| crystal | space group | case | functional | E_vac − E_VBM [eV] |
|---|---|---|---|---|
| MnSO3·3H2O | P2_1/c, No. 14 | (010) slab, O (out of O2H) termination above H, H, OH (out of O2H) and S, from the bulk band edges | HSE06 | 6.85 |
| Hf2SnSe6 | P-31m | sheet, 1 layer | r²SCAN+D3(BJ) | 6.14 |
| Cs2CoO3 | Cmce, No. 64 | (010) slab, Cs termination above O, from the bulk band edges | r²SCAN+U | 3.41 |
| ZnTiN2 | I-42d | (110) surface, ending in ZnTiN2 over ZnTiN2, from the bulk band edges | HSE06 | 5.20 |
| Bi2Al4O9 | Pbam, No. 55 | (010) slab, Bi (out of BiAl) termination above 2 O, Al (out of BiAl), O, O, Al2O, O, O, BiAl, 2 O, 2 O, BiAl and O, from the bulk band edges | HSE06 | 6.38 |
| barium orthothiophosphate | P-3m1, No. 164 | (10-10) slab, half a plane of Ba termination above 2 S, from the bulk band edges | HSE06 | 5.59 |
| CuAlTeO6 | P42nm | (100) surface, ending in 3 O over CuAlTe, pattern: 2 of 2 that end so, from the bulk band edges | HSE06 | 9.05 |
| AgCdInS3 | C2221 | (011) surface | r2SCAN | 6.09 |